Simulation summary

r²SCAN+U predicts that SrCaFe(PO$_{4}$)$_{2}$ [#2] has an E$_{hull}$ of 15 meV/atom and a density ρ of 3.76 g cm⁻³.